First-principles data

| compound | symmetry | functional | result |
|---|---|---|---|
| La2Ni17 | R-3m | r2SCAN | cell volume V (hexagonal axes, 57 atoms) 727.3 Å³; volume per atom 12.76 Å³ |
| Pb2O(SeO4) | #12 | PBE | unit-cell volume (32 atoms) 563.2 Å³; volume per atom 17.60 Å³ |
| Sr2YCu3O7 | #47 | r2SCAN | conventional cell volume 161.5 Å³; number of atoms in the cell 13 |
| A15 Nb3Ge | - | PBE | conventional cell volume 137.3 Å³; number of formula units Z 2 |
| SnGe2Br6 | #12 | rev-vdW-DF2 | unit cell volume 561.7 Å³; number of formula units Z 2 |
| TiNb5C3 | #146 | SevenNet-0 (machine-learned potential) | volume of the conventional unit cell (hexagonal axes) 382.2 Å³; number of formula units Z 3 |
| β1-NiZn | #123 | PBEsol | volume of the conventional unit cell (Z = 1) 22.94 Å³ |
| Hg2SeTe | #122 | PET-OMat-S+D3(BJ) (machine-learned potential) | volume of the conventional unit cell 516.2 Å³; number of atoms in the cell 16; volume per atom 32.26 Å³ |
| InAlP2 | #160 | GFN1-xTB (tight binding) | cell volume V (hexagonal axes) 573.3 Å³; number of atoms in the cell 24; volume per atom 23.89 Å³ |
| SrBaPbF6 | P3m1 | SevenNet-0 (machine-learned potential) | unit cell volume (Z = 1) 166.3 Å³ |
| Ga2SbAs | #8 | r2SCAN | volume of the conventional unit cell (24 atoms) 623.2 Å³; volume per atom 25.97 Å³ |
| kagome-staircase Ni3V2O8 | - | r2SCAN+U, at 300 K with vibrations | unit-cell volume (52 atoms) 562.1 Å³ |
| MgGeN2 | #156 | PET-OMAD-S (machine-learned potential) | cell volume V 47.94 Å³; number of formula units Z 1 |
| CdZnSe2 | R3m | PW91 | volume of the unit cell (hexagonal axes) 317.6 Å³; number of formula units Z 3 |
| BaYAgSSe2 | #63 | PBEsol | cell volume (Z = 4) 595.3 Å³ |
| bcc Fe | - | PBEsol | conventional cell volume 21.61 Å³; number of atoms in the cell 2 |
| ScInS3 | P21/m | optB88-vdW | unit cell volume (10 atoms) 244.8 Å³ |
| KPdO | #67 | vdW-DF3-opt2 | unit cell volume (Z = 4) 208.6 Å³ |
| Ti2Mn2BeZn | #12 | r2SCAN | unit cell volume 169.2 Å³; number of formula units Z 2 |
| Zr2CrN | #166 | r2SCAN+rVV10 | cell volume V (hexagonal axes) 199.6 Å³; number of formula units Z 3 |
| Cu16Zn8HfGe7S32 | #81 | r2SCANh | unit-cell volume (Z = 1) 1197 Å³ |
| SrIn2O4 | #62 | r2SCAN | unit-cell volume (28 atoms) 372.1 Å³; volume per atom 13.29 Å³ |
| Y4HfZrZn6 | #12 | r2SCAN | volume of the conventional unit cell (24 atoms) 502.1 Å³ |
| Cd2In2O5 | R3m | r2SCAN | volume of the unit cell (hexagonal axes) 396.3 Å³; number of atoms in the cell 27; volume per atom 14.68 Å³ |